Calculated properties

Compound, Space group, System, Functional, Result, expt.
Cu2MoBr6, #148, -, HSE06+D3(BJ), lowest optical phonon frequency at Γ (imaginary shown as negative) 43.55 1/cm, -
CaLiSb2, #139, -, GGA-PBEsol, lowest optical phonon frequency at Γ (imaginary shown as negative) -68.90 1/cm, -
Sr6SnPbNF, #216, lattice parameters set to Ca6SnPbNF values, SevenNet-0 (machine-learned potential), lowest optical phonon frequency at Γ (imaginary shown as negative) 50.67 1/cm, -
WSSe, R3m, +1% biaxial strain in the (0001) plane, rev-vdW-DF2, lowest optical phonon frequency at Γ (imaginary shown as negative) 198.1 1/cm, -
Ge5STe4, C2/m, -, GGA-PBEsol, lowest optical phonon frequency at Γ (imaginary shown as negative) -99.21 1/cm, -
CdSiBi2, #122, -, GGA-PBEsol, lowest optical phonon frequency at Γ (imaginary shown as negative) 11.70 1/cm, -
Ta2SiGe3, #156, -, r2SCAN meta-GGA, lowest optical phonon frequency at Γ (imaginary shown as negative) -28.75 1/cm, -
Cs3SO4H, #215, -, SevenNet-0 (machine-learned potential), lowest optical phonon frequency at Γ (imaginary shown as negative) -29.79 1/cm, -
gahnite (ZnAl2O4), -, -2.25% [111] uniaxial strain, r2SCAN+D3(BJ), lowest optical phonon frequency at Γ (imaginary shown as negative) 196.1 1/cm; average ε∞ 3.207; isotropically averaged refractive index n(λ → ∞) 1.791; extraordinary minus ordinary refractive index -0.015, "unstrained ZnAl2O4 (gahnite, Fd-3m): refractive index = 1.8 (at 589 nm)"
BaTiMnSb2O, #47, -, GGA-PBEsol, lowest optical phonon frequency at Γ (imaginary shown as negative) 73.22 1/cm, -
La3AgAl3Ge2, #189, -, GGA-PBEsol, lowest optical phonon frequency at Γ (imaginary shown as negative) 64.12 1/cm; phonon-limited basal-plane resistivity at 300 K 96.94 μΩ·cm; c-axis resistivity due to electron-phonon scattering at 300 K 191.7 μΩ·cm; λ 0.793; electron MFP at 300 K 2.807 nm, -
hexagonal HgO, -, -, r2SCAN+D3(BJ), lowest optical phonon frequency at Γ (imaginary shown as negative) 39.66 1/cm, -